Simulation summary

[HISS+SOC] TaMoRuCo₂Rh₃ [Pm]: computed band gap = 0.00 eV
[PBEsol] Ag2Cu3CoSn2 [Pm], at 2 GPa: density of states within about 0.2 eV of the Fermi level = 0.509 states/eV per atom
[r2SCAN] SrCuScSeS₂ [Cmcm]: electron Frohlich coupling = 1.90, electron polaron binding = 60 meV, electron polaron mass = 1.3 m_e, hole Frohlich coupling = 1.71, hole polaron binding = 54 meV, hole polaron mass = 0.95 m_e
[r2SCAN] Sc₂Pd₆B [P4/mmm]: formation energy = -0.75 eV per atom
[PBEsol] In₂AlNAs₂ [I4̄m2]: formation energy = -0.08 eV per atom
[BLYP] Ba₂NF [R3̄m]: volume = 24.4 Å³ per atom
[PBEsol0] Mg₂Cd₃ZnO₆ [C2]: shear modulus (Hill average) = 24.56 GPa, Young's modulus (Hill average) = 68.08 GPa, highest zone-centre vibration of the computed cell = 652.8 cm⁻¹, energy of mixing from Mg5ZnO6 and Cd5ZnO6 in the P-4m2 structure = 2.980 meV/atom, Poisson's ratio (Hill average) = 0.386, longitudinal speed of sound in a polycrystal = 5.375 km/s
[HSE06] gamma-calcium orthogermanate, point defect Oᵢ: zero phonon line (hole capture at charge -1) = 3.19 eV, relaxation energy (hole capture at charge -1) = 3.57 eV
[r²SCAN+U and HSE06] CuNi2TeO6 [P1]: highest polar longitudinal frequency = 730 cm-1
[r²SCAN+rVV10] C₁₀H₁₆B₂N₂O₂ [C2/c]: field gradient Vzz (B) = 2.72 ×10²¹ V/m², field gradient's asymmetry (B) = 0.83, quadrupole coupling size (B) = 2.67 MHz, highest NQR line (B) = 1.48 MHz, field gradient Vzz (O) = 14.3 ×10²¹ V/m², field gradient's asymmetry (O) = 0.10
[r2SCAN] Ti3W(PO4)6 [R3]: rms displacement at 298 K (Ti, c) = 0.073 Å, rms displacement at 298 K (Ti, perpendicular to c) = 0.068 Å, rms displacement at 298 K (W, c) = 0.063 Å, rms displacement at 298 K (W, perpendicular to c) = 0.059 Å, rms displacement at 298 K (P, c) = 0.077 Å, rms displacement at 298 K (P, perpendicular to c) = 0.070 Å
[r²SCAN+rVV10] Cd₂Sn₂Sb₃P [C2], (100) facet, terminated by half a layer of Sb, with Sn beneath: surface energy = 0.58 J/m²